Computed values

r2SCAN predicts that Sr2CuAu (space group P21/m) has a G of 18.1 GPa, a modulus of elasticity of 46.5 GPa, a transverse contraction ratio of 0.28, a volumetric mass density of 6.27 g/cm3, a bulk modulus of 35.8 GPa and a universal anisotropy index (5G_V/G_R + K_V/K_R − 6) of 0.24.

r2SCAN gives Ag4 Sb1 (space group I4/m, #87) a bulk modulus of 88 GPa.

r²SCAN+rVV10 gives I6 In1 Na3 Tl2 (space group C2/m, #12) a distance to the convex hull of 27 meV per atom, an atomisation energy per atom of 2.66 eV per atom, a volumetric mass density of 5.04 g/cm3 and a ΔH_f (incl. SOC) of -0.999 eV per atom.

PBEsol+SOC predicts that Cu3 Rh1 (space group Pmmm, #47) has a DOS within ~0.2 eV of E_F of 0.872 states/eV per atom.

r²SCAN+rVV10 gives Fm-3m Pd(100) on Cmc21 K2Se3(110), fit 3 (remark: this method failed a lab check: work of separation) a work of separation (WoS) of 2.15 J/m2.

r2SCAN predicts that Cu3TiS4 (space group P-43m) has an absorptive part of the interband relative permittivity at 3 eV of 11 and an absorptive part of the interband relative permittivity at 5 eV of 2.8.

HSE06 predicts that ZnAlON (space group Pmc21) has a calculated VBM–CBM gap of 3.5 eV.

r²SCAN+rVV10 gives C13H8AgF3N2O3S2 (space group P-1, #2) a nearest-neighbour bond length d(C–H) of 1.08 angstrom, a nearest-neighbour bond length d(C–N) of 1.31 angstrom, a nearest-neighbour bond length d(C–F) of 1.34 angstrom, a d_NN(C–C) of 1.38 angstrom, a nearest-neighbour bond length d(O–S) of 1.45 angstrom and a nearest-neighbour bond length d(C–S) of 1.73 angstrom.

In experiments on F3 Sb1 (orthorhombic, Ama2), the formation enthalpy is -915.5 kJ/mol (298 K). r²SCAN+rVV10 gives F3 Sb1 (space group R-3, #148) a formation energy of -2.4 eV per atom.

r2SCAN predicts that As6 Ge4 Hg1 In4 Si5 (space group Pmn21, #31) has a formation energy of -0.1 eV per atom.

r2SCAN gives Al1 Cu4 (space group P213, #198) a N_3d(E_F) of Cu in states/(eV·Cu atom) of 0.090 and a N_3p(E_F) of Al in states/(eV·Al atom) of 0.44.

HSE06 predicts that Cl substituting for O (Cl_O) in sillimanite (Al2SiO5) (space group Pnma, #62) (Wyckoff site 4c, atomic coordinates 0.0, 0.25, 0.52) has a (+/-) CTL above the VBM of 5.41 eV and a (+/-) CTL below the CBM of 1.66 eV.

AFQMC on cohesion (against r²SCAN) gives Be1 Cd1 Ge2 N4 (space group I-4, #82) an auxiliary-field quantum Monte Carlo correction to the cohesive energy of 0.07 eV per atom.

r²SCAN+rVV10 gives Cu1 Ge1 Se3 (space group C2/m, #12) an absorptive part of the interband relative permittivity at 3 eV of 5.9 and an absorptive part of the interband relative permittivity at 5 eV of 8.4.

r²SCAN with HSE06 band edges predicts that a Ga vacancy (V_Ga) in Al1 As8 Ga7 (space group F-43m, #216) (4a site at (0, 0, 0)) has an unpaired electron number in the q = -2 state of 1 and an unpaired electron number in the q = -3 state of 0.00.

r2SCAN predicts that the 189Os Mössbauer spectrum of HfOsP (space group P-62m) has an Os isomer shift relative to a ¹⁸⁹Ir source of 0.47 mm/s.